DFT results

## 2H-tungsten(IV) telluride (No. 194), temperature: 600, bands: hse06, carriers: electrons, doping: 19
AMSET without the carriers' screening of phonons (r2SCAN's bands fitted to HSE06's, with spin-orbit coupling) results
μ_e (AMSET, 600 K): 256 cm²/Vs
AMSET-calculated n-type mobility at 600 K along the axis with the second-highest mobility: 294 cm²/Vs
fraction of electron scattering due to polar phonons in the pure crystal at 600 K: 76 %
Fröhlich scattering rate for electrons in the pristine material at 600 K: 10.2 per ps
electron drift mobility μ computed using AMSET at a carrier density of 10¹⁹ cm⁻³ and 600 K: 133 cm²/Vs
electrical conductivity σ calculated with AMSET for 10¹⁹ cm⁻³ electron doping at 600 K: 212 S/cm